Au2GaBS4 (I-4); PBEsol+D3(BJ); unit cell volume (Z = 2): 280.9 Å³
Na4BaN2 (I41/amd); PET-MAD-S 1.6 (machine-learned potential); unit cell volume (28 atoms): 604.4 Å³